formula  symmetry  functional  result  expt.
VBaF₅  #19  r²SCAN+U  AFM ordering temperature (T_N) 3.4 K; mean-field ordering temperature 15 K; Curie-Weiss temperature θ_CW -15 K; bandwidth of the spin-wave dispersion 3.8 meV; highest magnon speed 1.4 km/s; minimum magnon velocity v_min 0.31 km/s  VBaF5 (phase not stated): Curie-Weiss temperature = -45 K (magnetic susceptibility); VBaF5 (tetragonal, BaFeF5 type): Néel temperature = 20 K
Mn₂Ba₄O₇  #64  r²SCAN+U  AFM ordering temperature (T_N) 104 K; mean-field ordering temperature 325 K; Curie-Weiss temperature θ_CW 175 K; bandwidth of the spin-wave dispersion 71 meV; highest magnon speed 7.9 km/s  -